Simulation summary

Task: estimate the r²SCAN result for hexagonal Ti2SbP [P6_3/mmc].
Answer: cell volume per atom 18.0 Å³ per atom

Q: What does r²SCAN give for cubic Rh2TiAl [Fm-3m]?
A: The density is 8.31 g/cc, the cohesive energy is 5.85 eV atom⁻¹ and the density of states at the Fermi energy is 0.72 per eV per atom.

Task: estimate the PBEsol result for tetragonal Sc2RuAg2 [I4/mmm].
Answer: cell volume per atom 17.2 Å³ per atom

Task: estimate the r²SCAN+rVV10 result for rhombohedral Cs2K2BeP2 [R-3m].
Answer: formation enthalpy -0.50 eV atom⁻¹